{"formula": "trigonal HfZr2TaN4", "sg": "#156", "xc": "PET-OMat-S (machine-learned potential)", "unit cell volume [Å³]": 92.88, "number of atoms in the cell": 8}
{"formula": "YSc2In3N6", "sg": "C2", "xc": "PET-OMat-S (machine-learned potential)", "cell volume (24 atoms) [Å³]": 308.2}
{"formula": "orthorhombic CsCu2I3", "sg": "#63", "xc": "optB88-vdW", "unit cell volume [Å³]": 836.2, "number of atoms in the cell": 24}
{"formula": "hexagonal HfRuB", "sg": "#189", "xc": "SevenNet-0 (machine-learned potential)", "remark": "doubtful: it relaxed to a cell whose proportions differ from the given one's by over 8%", "volume of the conventional unit cell [Å³]": 117.6, "number of formula units Z": 3}
{"formula": "PbBiTh4N4", "sg": "Cmme", "xc": "r²SCAN+rVV10", "unit cell volume (40 atoms) [Å³]": 932.4}
{"formula": "orthorhombic V3Al", "sg": "#63", "xc": "r²SCAN+rVV10", "cell volume V [Å³]": 217.7, "number of atoms in the cell": 16, "volume per atom [Å³]": 13.61}
{"formula": "orthorhombic Ru7Pt", "sg": "#42", "xc": "GFN1-xTB (tight binding)", "cell volume [Å³]": 464.8, "number of formula units Z": 4}
{"formula": "AgGa2AsSe2", "sg": "I-4m2", "xc": "DFT-LDA", "unit-cell volume (Z = 2) [Å³]": 278.0}